Task: estimate the DFT-r2SCAN result for CrN2V (P-6m2, hexagonal).
Answer: volume of the unit cell 33.80 Å³ and number of formula units Z 1

Q: What does r²SCAN+rVV10 give for CsInS4Si (P4/nbm, tetragonal)?
A: The volume of the unit cell is 425.5 Å³ and the number of formula units Z is 2.

Q: What does r²SCAN+rVV10 give for RbAuS2 (P4/mbm)?
A: The volume of the unit cell (Z = 2) is 207.0 Å³ and the volume per atom is 25.87 Å³.

Task: estimate the DFT-PBE result for cristobalite-type boron orthophosphate (I-4, tetragonal).
Answer: volume of the unit cell 132.1 Å³ and number of atoms in the cell 12

Q: What does DFT-r2SCAN give for In3Ir2Ti3 (P-62m, hexagonal)?
A: The volume of the unit cell (Z = 1) is 141.3 Å³.

Q: What does PBE+D3 give for orthorhombic perovskite strontium metaplumbate?
A: The volume of the unit cell is 300.0 Å³ and the number of formula units Z is 4.

Q: What does PBE+D3(BJ) give for C3Ge2Si5 (I-4m2, tetragonal)?
A: The volume of the unit cell (20 atoms) is 274.5 Å³.

Task: estimate the DFT-PBEsol result for AlIn (P4/mmm, tetragonal).
Answer: volume of the unit cell 42.41 Å³ and number of formula units Z 1

Q: What does optPBE-vdW give for Hf2Rh2GaAl (P-6m2)?
A: The volume of the unit cell is 100.3 Å³ and the number of formula units Z is 1.

Q: What does PBE+U give for CdCoF4 (I41/a, tetragonal)?
A: The volume of the unit cell (Z = 4) is 310.8 Å³.

Q: What does DFT-r2SCAN give for Cu2O2Pb (I41/amd, tetragonal)?
A: The volume of the unit cell (20 atoms) is 300.2 Å³.

Q: What does PET-OMAD-S (machine-learned potential) give for AsNbP (Cm, monoclinic)?
A: The volume of the unit cell is 200.4 Å³ and the number of atoms in the cell is 12.